| compound | symmetry | method | result |
|---|---|---|---|
| Zn2MnWO6 | P21/c | r2SCAN+U | net moment 0.00 μB/atom |
| indium orthovanadate (InVO₄) | F4̄3m | HSE06 | computed smallest direct gap 5.509 eV |